{"compound": "Lu3AlO6", "space_group": "R-3, No. 148", "system": "conduction electrons", "method": "HSE06 + SOC", "Seebeck coefficient at 900 K (doping 1e+18 per cm³) [μV/K]": -521, "Seebeck coefficient at 900 K (doping 1e+19 per cm³) [μV/K]": -325, "Seebeck coefficient at 900 K (doping 1e+20 per cm³) [μV/K]": -147}